In experiments on TiAl (P4/mmm), the standard entropy is 52.3 J/(mol K) (298 K). Calculations on TiAl [P3̄m1, no. 164] with PBEsol yield an entropy (298.15 K) of 55.92 J/(mol K).
With PBEsol, we obtain for AuPd2In [P-3m1] an entropy (298.15 K) of 169.80 J/(mol K).
Calculations on Au₂BiSn [P6̄m2, no. 187] with PBEsol yield an entropy (298.15 K) of 207.72 J/(mol K).
With PBEsol, we obtain for Al₃PAs₂ [P3m1, no. 156] an entropy (298.15 K) of 153.66 J/(mol K).